Task: estimate the SevenNet-0 (machine-learned potential) result for a neutral Sb vacancy (site 8 of 8) in InGa3Sb4 (space group R3m) (48-atom cell, from the pure elements).
Answer: formation energy E_f 1.8 eV

Task: estimate the r²SCAN+rVV10 result for the neutral point defect V_Te in Bi2MgTe4 (space group R-3m, No. 166) (Te-rich conditions).
Answer: formation energy E_f 1.9 eV

Task: estimate the PBEsol result for the neutral point defect Zn_i in Ba2Zn6Sn3 (space group P31m, No. 157) (33-atom cell, chemical potentials of the pure elements).
Answer: formation energy E_f 0.1 eV

Q: What does optB88-vdW give for the neutral point defect V_Zr (site 2 of 3) in Zr3Nb2CN4 (space group Cm, No. 8) (30-atom cell, chemical potentials of the pure elements) (remark: doubtful: it includes the strain energy of another functional's geometry)?
A: The formation energy E_f is 2.6 eV.

Task: estimate the r2SCAN result for a neutral P vacancy (9-fold site) in ScRu6P4 (space group P-6m2) (33-atom cell, from the pure elements).
Answer: formation energy E_f 5.1 eV

Q: What does PET-OMat-S (machine-learned potential) give for the neutral point defect V_Ga in Fe3Ni4Ga (space group I4/mmm, No. 139) (32-atom cell, chemical potentials of the pure elements)?
A: The formation energy E_f is 2.1 eV.

Q: What does r2SCAN give for the neutral point defect V_Au in Tb2Au2In (space group P4/mbm, No. 127) (Au-rich conditions)?
A: The formation energy E_f is 1.9 eV.

Task: estimate the r²SCAN+rVV10 result for the neutral point defect V_As (site 3 of 5) in In7GaAs5Sb3 (space group R3m, No. 160) (48-atom cell, chemical potentials of the pure elements) (remark: doubtful: it includes the strain energy of another functional's geometry).
Answer: formation energy E_f 2.9 eV

Q: What does PBEsol give for the neutral point defect Cu_i in Ba2ZrGeO6 (space group Fm-3m, No. 225) (40-atom cell, chemical potentials of the pure elements)?
A: The formation energy E_f is 6.7 eV.

Task: estimate the r²SCAN+U result for the neutral point defect V_Ba in BaMoO3 (space group P4/mmm, No. 123) (Ba-rich conditions) (remark: Another defect let the crystal relax to a form that is 19 meV per atom lower, so the crystal is unstable at 0 K, and these numbers are for the undistorted form).
Answer: formation energy E_f 6.0 eV

Q: What does r2SCAN give for the neutral point defect Sn_Pd in Pd2CuSn (space group P4/mmm, No. 123) (32-atom cell, chemical potentials of the pure elements) (remark: doubtful)?
A: The formation energy E_f is 2.0 eV.

Task: estimate the r2SCAN result for the neutral point defect Vac_O in TiV2O7 (space group Pa-3, No. 205) (Wyckoff 24d, x = 0.06, y = 0.69, z = 0.4, oxygen-rich growth).
Answer: formation energy E_f 4.2 eV

Q: What does PET-OMat-S (machine-learned potential) give for a neutral Ni vacancy (site 2 of 2) in RuNi3Si8 (space group Fmmm) (24-atom cell, from the pure elements)?
A: The formation energy E_f is 2.2 eV.

Q: What does PBEsol give for the neutral point defect As_i in ordered Ga0.25Al0.75As (space group Cm, No. 8) (32-atom cell, chemical potentials of the pure elements) (remark: doubtful)?
A: The formation energy E_f is 3.2 eV.

Q: What does r2SCAN give for a neutral In vacancy (site 6 of 6) in In2AsSb (space group Pm) (24-atom cell, from the pure elements)?
A: The formation energy E_f is 3.3 eV.

Task: estimate the MS-PBEl result for the neutral point defect Al_Co in Sc2CoAl3 (space group P63/mmc, No. 194) (36-atom cell, chemical potentials of the pure elements) (remark: doubtful: it includes the strain energy of another functional's geometry).
Answer: formation energy E_f 0.5 eV